Calculated properties

When MoPt<sub>2</sub>Co in P4/mmm is calculated with HSE06, the cell volume V (4 atoms) is 58.14 Å³ and the volume per atom is 14.54 Å³.
When NiSnF6 in R-3 is calculated with PBEsol, the cell volume (hexagonal axes, Z = 3) is 313.0 Å³.
When SnTiH<sub>6</sub> in Fm-3m is calculated with PBEsol, the unit-cell volume (32 atoms) is 418.0 Å³ and the volume per atom is 13.06 Å³.
We ran r2SCAN on V<sub>2</sub>Mn<sub>3</sub>Ga in P-3m1 and found that its volume of the conventional unit cell is 81.84 Å³ and its number of atoms in the cell is 6.